First-principles data

orthorhombic VNiSi [#62] by DFT (r2SCAN) => heat capacity at constant volume (50 K) 6.9 J/(mol K), heat capacity at constant volume (100 K) 28.2 J/(mol K), heat capacity at constant volume (200 K) 54.3 J/(mol K), heat capacity at constant volume (298 K) 64.2 J/(mol K), heat capacity at constant volume (600 K) 72.0 J/(mol K), heat capacity at constant volume (1000 K) 73.8 J/(mol K)
amorphous Sb32S68 by r2SCAN+rVV10 (remark: a learned potential made the glass) => S_vib(300 K) 4.31 k_B per atom, E_ZPE 34.2 meV/atom